Calculations on Cs2CdIBr3 (I4mm) with r2SCAN+rVV10 yield a volume of the unit cell of 556.1 Å³ and a number of formula units Z of 2.

With PET-OMat-S (machine-learned potential), we obtain for MgZnO2 (R3m) a unit-cell volume (hexagonal axes) of 147.8 Å³ and a number of formula units Z of 3.

Calculations on Zn4NiCuGa2 (P4/mmm) with r²SCAN yield a unit cell volume (Z = 1) of 111.1 Å³.

Calculations on Ho2Rh3Ga5 (Ibam) with r²SCAN yield a volume of the conventional unit cell of 698.0 Å³ and a number of atoms in the cell of 40.

Calculations on TiNb13ReB30 (P-6m2) with r²SCAN yield a unit-cell volume (45 atoms) of 411.3 Å³.

Calculations on Ga6N2P2SbAs (P1) with r²SCAN yield a cell volume V of 220.4 Å³ and a number of formula units Z of 1.

Calculations on half-Heusler LaAuPb with r²SCAN yield a unit cell volume of 350.0 Å³, a number of formula units Z of 4 and a volume per atom of 29.17 Å³.

With PBEsol, we obtain for PtCuAl (Imm2) a volume of the conventional unit cell of 80.27 Å³ and a number of atoms in the cell of 6.

With r²SCAN, we obtain for AuBiTe (C2/c) a unit cell volume (Z = 8) of 709.4 Å³.

With r2SCAN+rVV10, we obtain for BaAg2SnS4 (I222) a unit cell volume (Z = 2) of 395.5 Å³ and a volume per atom of 24.72 Å³.

Calculations on AgCu2SnSe4 (I-42m) with PBEsol yield a cell volume (Z = 2) of 373.1 Å³ and a volume per atom of 23.32 Å³.

With r²SCAN, we obtain for Ba3CaRu2S9 (P-3m1) a unit-cell volume (Z = 1) of 350.4 Å³.

With r²SCAN, we obtain for calcite-type AlBO3 a unit cell volume (hexagonal axes, Z = 6) of 237.0 Å³.

Calculations on BaCu2As2 (I4/mmm) with PBEsol yield a unit cell volume of 198.4 Å³ and a number of formula units Z of 2.

With r2SCAN+D3(BJ), we obtain for Ta2Ge (I4/mcm) a volume of the conventional unit cell of 198.2 Å³ and a number of atoms in the cell of 12.

Calculations on BaSi3 (I4/mmm) with r²SCAN yield a volume of the unit cell of 714.2 Å³, a number of formula units Z of 8 and a volume per atom of 22.32 Å³.